Simulation summary

At the MACE-MPA-0 (machine-learned potential) level, Y2RuNiZn in Imm2 (+1% biaxial strain in the (001) plane) shows an elastic strain energy of 1.555 meV atom⁻¹ and a mean in-plane stress σ∥ (positive = tensile) of 1.254 GPa. At the LAK level, K4ZnP2 in R-3m shows a mass density of 1.98 g/cm^3 and a formation energy with respect to competing phases of -86 meV atom⁻¹. According to r2SCAN, rhombohedral InIrSnSr in R3m, #160 has a lightness (L*) of 78, a colour parameter a* of -5, a CIELAB b* of 14 and a C*ab of 15. At the r2SCAN level, tetragonal La2Si2Sn in P4/mbm, #127 shows a real permittivity ε′ at 633 nm of 0.35 and an imaginary part of the dielectric constant at a wavelength of 633 nm of 21. At the r2SCAN level, tetragonal Pt4RuW5 in P4/mmm, #123 shows an unscreened Drude plasma energy of 5.39 eV, a lowest of the three principal unscreened plasma energies of 3.19 eV, an energy of the lowest plasmon mode of 14.24 eV, a solar absorptance at zero transmittance of 35 %, a light transmittance τv of a 10 nm layer of 13 % and a width of the hyperbolic frequency range of 0.00 eV. According to r2SCAN, trigonal Ca2MgSe3 in P-3m1, #164 has an elastic constant C13 of 33.91 GPa, an elastic constant C33 of 103.1 GPa, an elastic constant C44 of 39.80 GPa, a polycrystalline Poisson's ratio ν (Hill average) of 0.236, a polycrystalline longitudinal sound velocity of 5.174 km s⁻¹ and a S-wave velocity of the polycrystalline material of 3.040 km s⁻¹. According to r2SCAN, Cu2AlSe2S in Cc has a per-atom electron population of the occupied Cu(3d) states of 9.6, an occupied Cu 3d band center relative to the Fermi level of -2.13 eV, a per-atom electron population of the occupied Al(3p) states of 1.7, a per-atom electron population of the occupied Se(4p) states of 4.7, an occupied Se 4p band center relative to the Fermi level of -3.39 eV and a per-atom electron population of the occupied S(3p) states of 4.9. According to r²SCAN+rVV10, orthorhombic AgAuSe4Sn in Imma, #74 has an ε2^inter(0.5 eV) of 27, an ε2^inter(0.75 eV) of 21, an ε2^inter(1 eV) of 15, an ε2^inter(1.25 eV) of 13, an ε2^inter(1.5 eV) of 9.6 and an ε2^inter(2 eV) of 7.5. According to r2SCAN, trigonal BaO6Ru2 in P-31m, #162 has a mean force-constant self-term for Ba of 75 N/m, a mean force-constant self-term for Ru of 537 N/m and a mean force-constant self-term for O of 199 N/m. At the optB86b-vdW level, calcite-type CMnO3 shows a bulk elastic modulus of 106 GPa. In experiments on it, the bulk modulus is 114 GPa (rhodochrosite, 300 K). At the r2SCAN level, tetragonal AgGa4Y2Zn3 in P-4m2, #115 shows a bulk elastic modulus of 88 GPa. At the LDA level, orthorhombic CoCu3Pt2 in Pmmm, #47 shows a lowest ω_opt(Γ) (< 0 if imaginary) of 69.95 cm^-1. According to r2SCAN, cubic HgPd in P2_13, #198 has a lightness (L*) of 77, a colour parameter a* of 3, a CIELAB b* of 6 and a C*ab of 6. At the r²SCAN+U and HSE06 level, rhombohedral BiFeMg2O6 in R3, #146 shows an optical permittivity ε_opt of 4.77, an ionic dielectric constant ε_ion of 9.89, an index of refraction (n) of 2.18, a refractive index anisotropy (Δn) of 0.003, a normal-incidence reflectance below the band gap of 0.138 and an electronic polarizability αe of 14.8 Å³ per formula unit. According to r²SCAN+rVV10 with HSE06 band edges, a H interstitial defect (H_{i}) in NaCl-type BaSe (in the growth that favours it most) has a defect formation energy of the +1 charge state for EF at the valence band edge of 0.31 eV and a defect formation energy of the -1 charge state for EF at the valence band edge of 3.62 eV. At the r²SCAN+rVV10 level, monoclinic AgPRbS3 in C2/m, #12 shows a hull distance of 0.0 meV atom⁻¹, an atomization energy per atom of 3.50 eV/atom and a mass density of 3.57 g/cm^3. According to r2SCAN, cubic CZr has a λ⟨ω²⟩ (r2SCAN) of 470 meV² and a logarithmic moment ω_log of the Eliashberg spectral function at the r2SCAN level of 41.0 meV. According to r2SCAN, Sc5Rh in C2/m has a total magnetic moment per atom of 0.00 μB per atom. At the a learned potential level, amorphous SiTiAlON (30.1 at.% Si, 2.8 at.% Ti, 2.1 at.% Al, 57.2 at.% O and 7.8 at.% N) shows a ρ of 2.376 g/cm^3, a total atom concentration of 69.452 atoms/nm³ and a mean cationic coordination number of 4.029. At the r2SCAN level, rhombohedral ordered Ba0.8Sr0.2O in R-3m, #166 shows a shear modulus of elasticity of 40 GPa and a tensile modulus of 103 GPa. At the r²SCAN+rVV10 level, orthorhombic BaBi2K2Pb in Pmc2_1, #26 shows a shear modulus of elasticity of 8.9 GPa, a tensile modulus of 23.5 GPa, a ν of 0.32, a mass density of 5.83 g/cm^3, a bulk modulus of 21.7 GPa and a universal anisotropic index of 0.96. At the r2SCAN level, tetragonal FeIn5Ti in P4/mmm, #123 shows an average partial charge on titanium by Bader partitioning of 1.08 e, an average partial charge on iron by Bader partitioning of -0.09 e and an average partial charge on indium by Bader partitioning of -0.20 e. At the r2SCAN level, Mg2MnFe3 in R-3m shows a site magnetic moment (max.) of 3.25 μB, a saturation magnetic polarisation Js of 0.00 T, an abs(P(EF)) of 0.00 % and an energy by which FM order is favored over the best competing order of -16 meV per magnetic atom. According to HSE06 with spin–orbit coupling, negative charge carriers (e⁻) in triclinic BiNbO4 has an absolute Seebeck coefficient S(T = 900 K) at doping level N = 1e+18 cm⁻³ of -793 μV/K, an absolute Seebeck coefficient S(T = 900 K) at doping level N = 1e+19 cm⁻³ of -595 μV/K, an absolute Seebeck coefficient S(T = 900 K) at doping level N = 1e+20 cm⁻³ of -396 μV/K and an absolute Seebeck coefficient S(T = 900 K) at doping level N = 1e+21 cm⁻³ of -198 μV/K.